Simulation summary

CrAl3 (I4/mmm), (110) surface
functional: r2SCAN
electron work function: 4.36 eV

Cs4CdBi2 intermetallic (R-3m)
functional: r²SCAN+rVV10
G: 3.8 GPa
elastic modulus: 10.2 GPa
Poisson's ratio: 0.34
D_calc: 4.47 g/cm^3
inverse volume compressibility: 10.4 GPa
elastic anisotropy index Aᵁ: 1.5

Ta4NbV3C8 (Pmm2), P substituting for C (site 4 of 6), 1 in 16
functional: HISS
density of states N(E) averaged over approximately EF ± 0.4 eV: 0.205 states/eV per atom

SmCuSn (P63/mmc)
functional: r2SCAN
elastic constant C11: 168 GPa
elastic constant C12: 59.8 GPa
elastic constant C13: 49.6 GPa
elastic constant C33: 88.2 GPa
elastic constant C44: 54.4 GPa

a-Ge15S50Se35
functional: r²SCAN+rVV10
remark: a learned potential made the glass
material density: 3.09 g/cm^3

RbCuO (rubidium copper oxide) (I4/mmm)
functional: r2SCAN
G: 12.3 GPa
elastic modulus: 32.6 GPa
Poisson's ratio: 0.32
D_calc: 4.19 g/cm^3
inverse volume compressibility: 30.8 GPa
elastic anisotropy index Aᵁ: 1.2

AsO4Pd (C2/c)
functional: r²SCAN shifted to the HSE06 gap
refractive index at 589 nm in a direction 19° from the a axis: 2.31
b-axis refractive index at 589 nm: 2.68
RI at 589 nm (25° from the c axis): 3.80

InN (indium nitride) (F-43m), Zn dopant on an In site, reservoirs: phases into which the host would decompose
functional: r²SCAN with HSE06 band edges
formation energy ΔEf with the Fermi level at the center of the bandgap: 1.98 eV

LaMnCrO6 (lanthanum manganese chromium oxide) (P-31c)
functional: HSE06
electronic part of the relative permittivity (εel): 6.09
optical index n: 2.47
refractive index anisotropy (Δn): 0.437
electronic zero-frequency reflectivity R(0): 0.179
electronic contribution to the polarizability: 16.5 Å³ per formula unit

CaNH (Pnma)
functional: r²SCAN shifted to the HSE06 gap
static refractive index n(0): 1.96
electronic part of the relative permittivity (εel): 3.85
n(589 nm): 2.03
long-wavelength birefringence: 0.044
refractive-index anisotropy at 589 nm: 0.036
direct-transition absorption onset at α = 1 × 10⁴ cm⁻¹: 2.88 eV

MgLa3Fe intermetallic (Pm-3m)
functional: HSE06
density of states N(E) averaged over approximately EF ± 0.2 eV: 0.673 states/eV per atom

HfFe5 intermetallic (F-43m), +3.6% strain along the [110] axis, no transverse cell relaxation
functional: LDA
density of states N(E) averaged over approximately EF ± 0.2 eV: 0.915 states/eV per atom
electron spin polarization in an energy window around EF: -23.28 %
largest on-site spin moment: 2.794 μB

Ce7Ni3 intermetallic (P63mc)
functional: r2SCAN
hyperbolic window width: 0.00 eV
absorptive part ε2 of the interband dielectric function averaged from 800 to 2500 nm: 64

W2Rh3Ir3 (P-6m2)
functional: r2SCAN
bulk modulus: 348 GPa

CrW3(PO4)6 (P1)
functional: HSE06
computed minimum direct energy gap: 1.55 eV

C8H5N5 (P-1)
functional: r²SCAN+rVV10 shifted to the HSE06 gap
static refractive index n(0): 1.75
electronic part of the relative permittivity (εel): 3.05
n(589 nm): 1.79
long-wavelength birefringence: 0.364
refractive-index anisotropy at 589 nm: 0.401
constringence: 22